Simulation summary

r2SCAN+rVV10 predicts that Rb3SbSe3 (P2_13) has an occupied Se 4p band center relative to the valence band maximum of -1.08 eV.